Ba6Ni5O15 in R32, rhombohedral
functional: PBEsol
maximum site-projected spin moment: 1.510 μ_B

SrAgZnGa2 in I-4m2, tetragonal
functional: r2SCAN
number of 4p electrons per gallium atom in filled states: 2.9
normalized first moment of the occupied Ga 4p projected density of states about E_F: -2.31 eV

GeP3 in R-3m, rhombohedral
functional: r²SCAN+rVV10
Ge root mean square displacement (1D RMSD) at 298 K: 0.089 angstrom
P root mean square displacement (1D RMSD) at 298 K: 0.085 angstrom

GaP(110) [F-43m]/TeO3(01-12) [R-3c] junction
functional: r²SCAN+rVV10
ideal work of separation (W_sep): 2.43 J/m²
d_min (film–substrate): 1.55 angstrom
interfacial dipole: -3.11 eV

FeIr3 in Pm-3m, cubic, at T = 600 K
functional: r2SCAN
100 × F_cubic/F_harmonic at classical thermal displacements: 22
percentage share of four-phonon interactions in the scattering of heat-conducting phonons: 17
coherences' conductivity κ_C as a percentage of total lattice thermal conductivity: 5

21R-SiC in R3m, rhombohedral, n-type carriers
functional: r²SCAN + SOC
thermoelectric power at 900 K and a carrier density of 1e+18 cm⁻³: -640 μV/K
thermoelectric power at 900 K and a carrier density of 1e+20 cm⁻³: -245 μV/K
thermoelectric power at 900 K and a carrier density of 1e+21 cm⁻³: -89 μV/K

CrAl2 in P6/mmm, hexagonal
functional: RPA@PBEsol
remark: doubtful: it includes the strain energy of another functional's geometry
formation energy per atom: 0.03 eV per atom

Au2Zn in P63/mmc, hexagonal
functional: r2SCAN
bare plasma frequency ω_pl: 8.43 eV
v_F,rms: 13.0 ×10⁵ m/s
resistivity–mean free path product (ρλ): 9.17 ×10⁻¹⁶ Ω m²
ω_p,min: 7.92 eV
ω_p,max: 8.68 eV
ρλ product along the best axis: 8.88 ×10⁻¹⁶ Ω m²

Cu3Au-type VIr3, uniaxial strain ∥ [001]: +3%, transverse dimensions constant
functional: SevenNet-l3i5 (machine-learned potential)
remark: without LO-TO splitting
highest Γ-point phonon frequency: 162 cm-1

Ac6ReO12 in R-3, rhombohedral
functional: r2SCAN
magnetic moment per atom: 0.05 μB/atom

Hf4CoGe in I422, tetragonal
functional: r2SCAN
orbital-resolved DOS at E_F for Hf 5d (eV⁻¹ per Hf atom): 0.79
orbital-resolved DOS at E_F for Co 3d (eV⁻¹ per Co atom): 0.45
orbital-resolved DOS at E_F for Ge 4s (eV⁻¹ per Ge atom): 0.006
orbital-resolved DOS at E_F for Ge 4p (eV⁻¹ per Ge atom): 0.099

LiCaAlF6 in P-31c
functional: LDA
a: 4.900 angstrom
cell length c: 9.482 angstrom
measured: a = 4.996, c = 9.636 Å (LiCaAlF6 type)

GeSbSe in C2/m, monoclinic
functional: r²SCAN+D4
formation energy per atom: -0.10 eV per atom

Ni2CoTeO6 in R3
functional: r²SCAN+U
electron DOS effective mass: 0.40 m_0
conduction-band effective DOS at 300 K: 6.4e+18 cm⁻³
separation between the lowest conduction band and the next one of the same spin: 0.96 eV
effective mass of a hole (m*_h): 6.2 m_0
hole DOS effective mass: 19 m_0
valence band effective density of states N_v at 300 K: 2.1e+21 cm⁻³

Cu4NiGe2S7 in C2, monoclinic
functional: HSE06
calculated minimum direct energy gap: 1.31 eV

wurtzite GaN in P63mc, hexagonal, vacancy-mediated Ca diffusion on the Ga sublattice, -4 charge state
functional: HSE06
remark: The guest and the vacancy have formal charges of one sign, so they may repel, and be kept together only by the definition
energy barrier for migration within the (0 0 1) plane: 2.31 eV
highest saddle-point energy for solute jumps: 0.65 eV